First-principles data

| crystal | space group | functional | isolated-layer ionization energy IE (work function if metallic) [eV] | vacuum level difference across the freestanding monolayer [eV] | calculated ΔE_g (free-standing 1L − bulk) [eV] | net sheet magnetisation of a free-standing layer [μB per nm²] | exfoliation energy per unit area [meV/Å²] |
|---|---|---|---|---|---|---|---|
| Hf3Se2 | I4/mmm | vdW-DF-cx | 4.05 | 0.00 | 0.00 | 0 | 35.0 |